Computed values

Formula; Space group; Case; Functional; Energy of fluorine adsorption with the regularized-restored SCAN (r²SCAN) functional [eV]
NiZr7Te14(0001) slab; P-3, no. 147; slab: large; r2SCAN; 0.05